HISS predicts that Lu2YFr3S6 [C2/m, monoclinic] has a unit-cell volume of 692.2 Å³ and a number of formula units Z of 2. PBEsol predicts that AuIn2 [Pnma] has a unit-cell volume of 261.8 Å³ and a number of atoms in the cell of 12. non-SCC DFTB (tight binding) gives 27R-silicon carbide a unit-cell volume (hexagonal axes) of 569.4 Å³ and a number of formula units Z of 27. r2SCAN gives MgLaAgGa2 [I-4m2] a unit-cell volume (Z = 2) of 216.4 Å³. r2SCAN predicts that La3AgAl3Ge2 [P-62m] has a unit-cell volume of 210.2 Å³ and a number of formula units Z of 1. rev-vdW-DF2 predicts that Zn3GeO4 [R3m, rhombohedral] has a unit-cell volume (hexagonal axes) of 298.9 Å³ and a number of atoms in the cell of 24. r²SCAN+U+rVV10 predicts that CrNi4Cl10 [P-1, triclinic] has a unit-cell volume of 305.9 Å³, a number of formula units Z of 1 and a volume per atom of 20.39 Å³. HSE06 predicts that SnV3N [Pm-3m, cubic] has a unit-cell volume (5 atoms) of 63.04 Å³ and a volume per atom of 12.61 Å³. r²SCAN+rVV10 predicts that Ni6VTiSc4 [C2/m, monoclinic] has a unit-cell volume of 351.1 Å³ and a number of formula units Z of 2. PET-MAD-S 1.6 (machine-learned potential) predicts that Zn4Sr3Si2 [C2/m, monoclinic] has a unit-cell volume (18 atoms) of 434.0 Å³. r2SCAN predicts that Ge2Si [Cmcm, orthorhombic] has a unit-cell volume (24 atoms) of 525.8 Å³ and a volume per atom of 21.91 Å³. PET-MAD-S 1.6 (machine-learned potential) predicts that SnGeO4 [P21/c] has a unit-cell volume of 127.6 Å³ and a number of formula units Z of 2.